DFT results

PBE run on SnZr5N8 [F-43m] finished: unit cell volume = 769.8 Å³, number of atoms in the cell = 56
PET-OMat-S (machine-learned potential) run on WIr2Cu [I4/mmm] finished: unit cell volume (Z = 2) = 114.1 Å³
PBE run on Sn2Ge2TeSe3 [Cm] finished: unit cell volume (16 atoms) = 441.8 Å³
PBE run on 2H-zinc sulfide finished: unit cell volume = 80.93 Å³, number of formula units Z = 2
r2SCAN run on bcc hafnium finished: unit cell volume (2 atoms) = 44.27 Å³
r2SCAN run on CuRuO3 [P21/c] finished: unit cell volume = 212.0 Å³, number of formula units Z = 4
PBEsol run on monoclinic La2V2O9 [No. 12] finished: unit cell volume = 339.5 Å³, number of formula units Z = 2, volume per atom = 13.06 Å³
r2SCAN run on rhombohedral Sr2Al2TiGeO6(BO3)2 [No. 148] finished: unit cell volume (hexagonal axes) = 701.4 Å³, number of formula units Z = 3
r2SCAN run on monoclinic Ga8AsP3Sb4 [No. 12] finished: unit cell volume = 651.9 Å³, number of formula units Z = 2, volume per atom = 20.37 Å³
r2SCAN run on Y3ZnAl3Si2 [P-62m] finished: unit cell volume (9 atoms) = 175.9 Å³, volume per atom = 19.55 Å³
r²SCAN+rVV10 run on orthorhombic Mg2HfAs [No. 63] finished: unit cell volume = 306.9 Å³, number of formula units Z = 4
r²SCAN+rVV10 run on anti-CdCl2-type diyttrium carbide finished: unit cell volume (hexagonal axes) = 206.5 Å³, number of formula units Z = 3